DFT-r2SCAN predicts that Nd14Bi6O15 in Amm2, orthorhombic has a minimum plasma frequency over polarization directions of 0.00 eV, a ratio of the second-largest to the largest principal plasma energy of 0.98, an α_sol (flat surface) of 52 %, a visible light transmission (VLT) at 10 nm film thickness of 94 %, a −Re(ε)/Im(ε) at a wavelength of 633 nm of 0.00 and a power reflection coefficient at 633 nm of 46 %.